formula, symmetry, theory, remark, result
Ca5VO6, "C2/m, #12", r²SCAN, not the ground state, lowest optical phonon at the zone centre (negative if imaginary) 188.2 cm⁻¹
Mg2NbN3, "Ama2, #40", DD-r2SCANH with spin-orbit coupling, -, excess of the least direct gap over the band gap by DD-r2SCANH 0.00 eV
glassy Hf0.84Mg0.16O0.754N0.724, -, r2SCAN+rVV10, a learned potential made the glass, density 9.33 g/cm³
Li3Pu2TiS6, "C2/m, #12", r²SCAN, -, effective density of valence states at 300 K 1.9e+20 per cm³; distance to the next valence band of its spin 0.01 eV; distance to the valence top of the other spin 1.87 eV